Simulation summary

r²SCAN run on Cu2GaAl3 (P-4m2) finished: shortest Cu–Al bond length = 2.48 Å, shortest Cu–Ga bond length = 2.49 Å
PET-OMAD-S (machine-learned potential) run on Mn (R-3m), biaxially strained by -1% in the (0001) plane finished: wavenumber of the lowest-lying optical phonon at the Brillouin zone centre (negative if imaginary) = 133.4 cm-1